DFT results

Formula, Space group, Functional, Distance to the next valence band [eV]
AlGaLi2Se4, "I-4, #82", DFT (r2SCAN), 0.13
C7H10N2O5, "P21, #4", r2SCAN+rVV10, 0.07
Be2InO6P, "C2/c, #15", DFT (r2SCAN), 0.00
SrBi2S4, Cmcm, r2SCAN+rVV10, 0.09
RbLaF4, P4/mmm, DFT (r2SCAN), 0.13
GaBaAsO, "P63mc, #186", DFT (r2SCAN), 0.00
Rb3Fr2IO6, "C2/m, #12", DFT (r2SCAN), 0.00
C20H10ClFN2O, P-1, r2SCAN+rVV10, 0.16
magnesium metaborate, "Pbcn, #60", DFT (r2SCAN), 0.00
Ga(NO2)(NO3)4, I-4, r2SCAN+rVV10, 0.01
CeTl2S3, "C2/m, #12", r2SCAN+rVV10, 0.53
AuYLa2Te5, "Cmc21, #36", r2SCAN+rVV10, 0.49